When Ti6Zn5Sn (space group Cmmm) is calculated with r²SCAN, the occupation n_5p per Sn atom is 3.5 and the DOS-weighted average of E − E_F over occupied Sn 5p states is -3.39 eV.
We ran r2SCAN+rVV10 on RbTlHgBr4 (space group P2_1/m, #11) and found that its occupation n_4p per Rb atom is 6.0, its normalized first moment of the occupied Rb 4p projected density of states about the VBM is -9.36 eV, its occupation n_6s per Tl atom is 2.0, its normalized first moment of the occupied Tl 6s projected density of states about the VBM is -3.21 eV, its occupation n_6p per Tl atom is 0.8 and its occupation n_5d per Hg atom is 10.
We ran r²SCAN on La3Ag2Zn7 (space group R-3m, #166) and found that its occupation n_5d per La atom is 2.9, its DOS-weighted average of E − E_F over occupied La 5d states is -1.87 eV, its occupation n_4f per La atom is 0.2, its DOS-weighted average of E − E_F over occupied La 4f states is -1.30 eV, its occupation n_4d per Ag atom is 9.8 and its DOS-weighted average of E − E_F over occupied Ag 4d states is -5.24 eV.
When ZnGa8Al6 (space group P-3, #147) is calculated with r²SCAN, the occupation n_3d per Zn atom is 9.9, the DOS-weighted average of E − E_F over occupied Zn 3d states is -7.86 eV, the occupation n_4s per Ga atom is 1.1, the DOS-weighted average of E − E_F over occupied Ga 4s states is -6.04 eV, the occupation n_4p per Ga atom is 2.1 and the DOS-weighted average of E − E_F over occupied Ga 4p states is -3.93 eV.
We ran r²SCAN on BaWO2F4 (space group P2/c, #13) and found that its occupation n_5p per Ba atom is 6.0, its normalized first moment of the occupied Ba 5p projected density of states about the VBM is -9.52 eV, its occupation n_5d per W atom is 3.0, its normalized first moment of the occupied W 5d projected density of states about the VBM is -3.75 eV, its occupation n_2p per O atom is 4.7 and its normalized first moment of the occupied O 2p projected density of states about the VBM is -1.50 eV.
We ran r²SCAN on Dy3FeGaSe7 (space group P63) and found that its occupation n_5d per Dy atom is 1.8, its occupation n_3d per Fe atom is 6.4, its normalized first moment of the occupied Fe 3d projected density of states about the VBM is -3.21 eV, its occupation n_4s per Ga atom is 1.0, its normalized first moment of the occupied Ga 4s projected density of states about the VBM is -7.94 eV and its occupation n_4p per Ga atom is 1.8.
When Rb2Pd(NO2)2Cl2 (space group Cmce, #64) is calculated with r²SCAN, the occupation n_4p per Rb atom is 6.0, the normalized first moment of the occupied Rb 4p projected density of states about the VBM is -10.08 eV, the occupation n_4d per Pd atom is 8.7, the normalized first moment of the occupied Pd 4d projected density of states about the VBM is -2.11 eV, the occupation n_2p per N atom is 2.4 and the normalized first moment of the occupied N 2p projected density of states about the VBM is -8.03 eV.
When HfIr6Al5 (space group Immm, #71) is calculated with r²SCAN, the occupation n_5d per Hf atom is 3.0, the DOS-weighted average of E − E_F over occupied Hf 5d states is -4.32 eV, the occupation n_5d per Ir atom is 8.1, the DOS-weighted average of E − E_F over occupied Ir 5d states is -3.67 eV, the occupation n_3p per Al atom is 2.2 and the DOS-weighted average of E − E_F over occupied Al 3p states is -5.09 eV.
When CaLaGa2 (space group Amm2, #38) is calculated with r²SCAN, the occupation n_5d per La atom is 2.1, the DOS-weighted average of E − E_F over occupied La 5d states is -1.46 eV, the occupation n_4f per La atom is 0.1, the DOS-weighted average of E − E_F over occupied La 4f states is -0.90 eV, the occupation n_4s per Ga atom is 1.2 and the DOS-weighted average of E − E_F over occupied Ga 4s states is -5.84 eV.
When La5InGe2 (space group I4/mcm, #140) is calculated with r²SCAN, the occupation n_5p per In atom is 2.5, the DOS-weighted average of E − E_F over occupied In 5p states is -0.96 eV, the occupation n_4s per Ge atom is 1.4, the DOS-weighted average of E − E_F over occupied Ge 4s states is -7.91 eV, the occupation n_4p per Ge atom is 2.9 and the DOS-weighted average of E − E_F over occupied Ge 4p states is -1.78 eV.
We ran r²SCAN on SrWO4 (space group P21/c) and found that its occupation n_5d per W atom is 3.2, its normalized first moment of the occupied W 5d projected density of states about the VBM is -3.29 eV, its occupation n_2p per O atom is 4.9 and its normalized first moment of the occupied O 2p projected density of states about the VBM is -1.70 eV.
We ran r2SCAN+rVV10 on LaTe2 (space group P4/nmm, #129) and found that its occupation n_5d per La atom is 1.9, its occupation n_4f per La atom is 0.2, its DOS-weighted average of E − E_F over occupied La 4f states is -1.99 eV, its occupation n_5s per Te atom is 1.7, its DOS-weighted average of E − E_F over occupied Te 5s states is -11.32 eV and its occupation n_5p per Te atom is 4.3.